When cubic BaI2 (Pa-3) (temperature: 600, bands: hse06, doping: 21) is calculated with r2SCAN's bands fitted to HSE06's (with spin-orbit coupling), the band gap of the bands used, in HSE06 with spin-orbit coupling, negative for an overlap is 4.62 eV.